[PBEsol] Sc5In (space group P-62m): formation energy from the elements = -0.15 eV/atom
[PBEsol] InGa4NAs4 (space group R3m, No. 160): formation energy from the elements = -0.21 eV/atom
[mBEEF] Ga2TeS (space group R3m) (remark: doubtful: it includes the strain energy of another functional's geometry): formation energy from the elements = -0.48 eV/atom
[BLYP] orthorhombic lanthanum indate: formation energy from the elements = -2.55 eV/atom
[r²SCAN+U] EuCuW2O8 (space group P-1, No. 2): formation energy from the elements = -2.29 eV/atom
[PET-OMat-S (machine-learned potential)] VRu2Si (space group Fm-3m) (remark: not the ground state): formation energy from the elements = -0.54 eV/atom
[PBEsol] Fr4Mg2Se3O (space group Cm, No. 8): formation energy from the elements = -1.30 eV/atom
[r2SCAN] Y3Al5 (space group Cmcm, No. 63): formation energy from the elements = -0.50 eV/atom